crystal & method & remark & result \\
\hline
InGaAs (In content 43.75%)/In0.4375Al0.5625As0.375P0.625, coherently strained to (001)-oriented In0.4375Al0.5625As0.375P0.625 & HSE06 + SOC & - & electron barrier from the first layer into the second 0.578 eV; hole barrier from the first layer into the second 0.670 eV; computed first layer's gap 0.762 eV; computed second layer's gap 2.01 eV \\
ZnS0.1875Se0.8125/Hg0.5625Zn0.375Mg0.0625S on GaAs(001) & HSE06 + SOC & - & electron barrier from the first layer into the second -1.132 eV; hole barrier from the first layer into the second 0.184 eV; computed first layer's gap 2.399 eV; computed second layer's gap 1.450 eV \\
Si0.5Ge0.4375Sn0.0625/SiGe (Ge content 6.25%), coherently strained to (001)-oriented Si0.75Ge0.25 & HSE06 + SOC & - & electron barrier from the first layer into the second -0.242 eV; hole barrier from the first layer into the second 0.502 eV; computed first layer's gap 0.719 eV; computed second layer's gap 0.978 eV \\
SrSnO3/KTaO3, coherently strained to (001)-oriented KTaO3 & a dielectric-dependent hybrid + SOC & this method failed a lab check: barrier for electrons & electron barrier from the first layer into the second -0.322 eV \\
Hg0.0625Cd0.9375S/Cd0.6875Mg0.3125Se on Hg0.0625Cd0.9375S(001) & HSE06 + SOC & - & electron barrier from the first layer into the second 0.324 eV; hole barrier from the first layer into the second -0.386 eV; computed first layer's gap 1.976 eV; computed second layer's gap 1.914 eV \\
Cd0.125Mg0.875S0.5Se0.5/Zn0.5625Cd0.4375S0.5625Te0.4375, coherently strained to (001)-oriented Zn0.3125Mg0.6875Se & HSE06 + SOC & - & electron barrier from the first layer into the second -0.510 eV; hole barrier from the first layer into the second -1.295 eV; computed first layer's gap 3.452 eV; computed second layer's gap 1.647 eV \\
HgCdS (Hg content 37.5%)/HgMgS (Hg content 68.75%), coherently strained to (001)-oriented InP & HSE06 + SOC & - & electron barrier from the first layer into the second -0.016 eV; hole barrier from the first layer into the second -0.054 eV; computed first layer's gap 1.370 eV; computed second layer's gap 1.300 eV \\
InAlAs (In content 62.5%)/GaAsSb (Sb content 31.25%), coherently strained to (001)-oriented In0.375Ga0.625As & HSE06 + SOC & - & electron barrier from the first layer into the second 0.022 eV; hole barrier from the first layer into the second -0.415 eV; computed first layer's gap 1.170 eV; computed second layer's gap 0.778 eV \\
Al0.875Ga0.125As0.5Sb0.5/In0.75Al0.0625Ga0.1875As on InP(001) & HSE06 + SOC & - & electron barrier from the first layer into the second -0.973 eV; hole barrier from the first layer into the second -0.0266 eV; computed first layer's gap 1.56 eV; computed second layer's gap 0.558 eV \\
Si0.25Ge0.75/Si on Si0.75Ge0.25(001) & HSE06 + SOC & - & electron barrier from the first layer into the second -0.428 eV; hole barrier from the first layer into the second 0.661 eV; computed first layer's gap 0.728 eV; computed second layer's gap 0.961 eV \\
Ge0.875Sn0.125/Si0.34375Ge0.5625Sn0.09375 on Si0.28125Ge0.71875(001) & HSE06 + SOC & - & electron barrier from the first layer into the second 0.00729 eV; computed second layer's gap 0.738 eV \\
GaSb/In0.625Al0.375As0.6875Sb0.3125, coherently strained to (001)-oriented GaSb & HSE06 + SOC & - & electron barrier from the first layer into the second -0.327 eV; hole barrier from the first layer into the second 0.471 eV; computed first layer's gap 0.589 eV; computed second layer's gap 0.734 eV \\